First-principles data

Crystal & Symmetry & Theory & Cell volume V (Z = 1) [Å³] \\
\hline
Ir3PtSiGe3 & Pm, #6 & DFT (LDA) & 121.0 \\